Crystal & Space group & System & Theory & Result \\
\hline
Ca$_{2}$RhIrO$_{6}$ & C2/m & - & r²SCAN+DMFT at 600 K, paramagnetic & ratio of the DMFT effective mass to the band mass 1.01; highest DMFT-calculated instantaneous local moment along the quantization axis 1.09 Bohr magnetons; largest screened local moment along one axis from paramagnetic DMFT 0.00 Bohr magnetons; DMFT-calculated electronic gap of the paramagnet 0.0 eV \\
La$_{3}$NiBSe$_{7}$ & P6$_{3}$ & double counting: following, bands: pbesol, kelvin: 600 & PBEsol+DMFT at 600 K, paramagnetic & ratio of the DMFT effective mass to the band mass 2.12; Sommerfeld coefficient γ per formula unit from DMFT 11.9 mJ/(mol K²); largest screened local moment along one axis from paramagnetic DMFT 0.74 Bohr magnetons; highest DMFT-calculated instantaneous local moment along the quantization axis 1.18 Bohr magnetons \\